With MACE-MPA-0 (machine-learned potential), we obtain for Ba1 O8 P2 S1 [C2/m] a unit cell volume of 334.7 Å³, a number of formula units Z of 2 and a volume per atom of 13.95 Å³.

Calculations on N8 Si3 Zr3 [Pm] with PET-MAD-S 1.6 (machine-learned potential) yield a cell volume (14 atoms) of 190.9 Å³ and a volume per atom of 13.64 Å³.

With r²SCAN, we obtain for Ti1 W4 Zr1 [F-43m] a unit cell volume of 428.4 Å³ and a number of formula units Z of 4.

With SevenNet-l3i5 (machine-learned potential), we obtain for Mo1 Rh1 V6 [Cmmm] a volume of the unit cell of 222.0 Å³ and a number of formula units Z of 2.

Calculations on Fe2 Pd1 Pt6 [C2/m] with r²SCAN yield a volume of the unit cell (Z = 2) of 264.9 Å³.

With PET-OMat-S (machine-learned potential), we obtain for Ca1 Co2 Mg9 [P6/mmm] a volume of the conventional unit cell of 269.7 Å³ and a number of atoms in the cell of 12.

With r²SCAN+rVV10, we obtain for iron(II) selenide [P2/c] a cell volume V of 170.8 Å³ and a number of atoms in the cell of 8.

With SevenNet-0 (machine-learned potential), we obtain for zinc telluride [P63/mmc] a cell volume V of 98.18 Å³ and a number of atoms in the cell of 4.

Calculations on Ba3 Ir1 O7 [P4/mbm] with r²SCAN yield a unit cell volume (Z = 2) of 347.8 Å³ and a volume per atom of 15.81 Å³.

Calculations on K1 Mg1 Na1 Se4 Sn1 [P422] with r²SCAN+rVV10 yield a unit cell volume (16 atoms) of 413.9 Å³ and a volume per atom of 25.87 Å³.

With rVV10, we obtain for ordered HfSe1.75Te0.25 [P3m1] a volume of the unit cell (12 atoms) of 317.3 Å³.

With GGA-PBEsol, we obtain for Ni1 Pt2 Si6 [P-3m1] a conventional cell volume (Z = 1) of 135.2 Å³.

With r²SCAN+rVV10, we obtain for Cu2 K2 Sn1 Te4 [Fmm2] a unit cell volume (Z = 4) of 1040 Å³.

With r²SCAN, we obtain for LuThRh [Pnma] a cell volume V (12 atoms) of 296.8 Å³.

With r²SCAN, we obtain for Mo1 Si4 Ti1 [Cccm] a unit cell volume of 327.4 Å³, a number of atoms in the cell of 24 and a volume per atom of 13.64 Å³.

With r²SCAN+rVV10, we obtain for Pt1 Ra4 Se3 [Pm-3m] a cell volume (8 atoms) of 304.8 Å³ and a volume per atom of 38.10 Å³.